Computed values

magnesium manganite [Cm] by r²SCAN+U => elastic stiffness constant C44 57.0 GPa, elastic stiffness constant C55 57.3 GPa, elastic stiffness constant C66 75.7 GPa, elastic stiffness constant C15 -17.0 GPa, elastic stiffness constant C25 29.8 GPa, elastic stiffness constant C35 4.9 GPa